{"compound": "monoclinic Zr2WC3", "space_group": "C2/m", "method": "r²SCAN", "ρ_calc [g/cm3]": 9.32, "ΔE vs. competing phases [meV atom⁻¹]": 78, "cohesive energy [eV per atom]": 7.68, "N(EF) [per eV per atom]": 0.29}